DFT results

Compound & Space group & Functional & Mean Ca-site bond distance (CN = 7) [angstrom] \\
\hline
Ca2Sc2O5 & C2/m & r²SCAN & 2.451 \\